Within r²SCAN, D022 Pt$_3$Ta (I4/mmm) is found to have a ΔH$_f$ of -0.8 eV/atom. Mo4FeCo3Si4 (Pm) was studied in r²SCAN, where its mean formation energy of a set of vacancies equals 1.53 eV. Within MACE-MPA-0 (machine-learned potential), NbV5In2 (I4/mmm) is found to have a cell volume per atom of 16 Å^3/atom. C$_9$H$_{16}$O$_4$ (P-1) was studied in r2SCAN+rVV10, where its bulk modulus divided by modulus of rigidity equals 2.32, its compressional wave velocity equals 4.14 km s⁻¹, its S-wave velocity V$_S$ equals 2.17 km s⁻¹, its average sound speed v$_{avg}$ equals 2.42 km s⁻¹, its Debye temperature θ$_D$ equals 363 K and its minimum lattice thermal conductivity equals 1.2 W m⁻¹ K⁻¹. A neutral K interstitial in KNa2BiBr6 (R3) (30-atom cell, from the pure elements) was studied in GGA-PBEsol, where its E$_{form}$ equals -0.6 eV. Within r²SCAN, Al$_2$PdZr (Cmcm) is found to have a cell volume per atom of 17 Å^3/atom. Within r²SCAN, Tl$_4$Pd$_{11}$NiH$_3$ (P4mm) (remark: the magnetic order is undecided) is found to have a max. atomic moment of 0.47 μB, a net magnetization of 0.02 T, a magnitude of the spin polarisation P at the Fermi energy of 44 % and an energy change from FM to the most stable non-FM ordering of 2 meV per magnetic atom. Within r2SCAN+U, Ti$_4$Zn$_3$LaO$_{12}$ (Im-3) is found to have a cell volume per atom of 11 Å^3/atom. Pt$_6$Pd$_5$Mg (Immm) was studied in r²SCAN, where its reflectance at a wavelength of 450 nm equals 67 %, its reflectance at a wavelength of 550 nm equals 72 %, its reflectance at a wavelength of 633 nm equals 75 % and its reflectance at a wavelength of 650 nm equals 75 %. BeCd$_3$Te$_4$ (I-42m) (at 300 K) was studied in r2SCAN+rVV10, where its median free path ℓ of the phonons that carry heat equals 110 nm, its v$_{median}$ of heat-carrying phonons equals 1.6 km s⁻¹ and its median relaxation time of heat-carrying phonons equals 60 ps. Within GGA-PBEsol, TaNi6Cd (P4/mmm) (on the lattice of TaNi6In) is found to have a D(E) averaged from about 0.2 eV below to about 0.2 eV above E$_F$ of 0.879 states/eV per atom. Within r²SCAN, substitutional I on the Br site (I$_\text{Br}$) in Rb$_2$SeBr$_4$ (I4/mmm) (1 in 16) is found to have a ΔE$_{sub}$ of 0.4 eV.